Simulation summary

hexagonal PbI$_{2}$(0001) [4H polytype] covered by hexagonal MnTe(10-10) by r2SCAN+rVV10 => work of separation W$_{sep}$ 0.186 J m⁻², closest atomic contact across the interface 4.01 Å, potential step due to the interface dipole 0.0124 eV
trigonal SiO$_{2}$(01-11) covered by orthorhombic ScAlN$_{2}$(110) [wurtzite (10-10)] by r2SCAN+rVV10 => work of separation W$_{sep}$ 2.01 J m⁻², closest atomic contact across the interface 1.70 Å, potential step due to the interface dipole -0.82 eV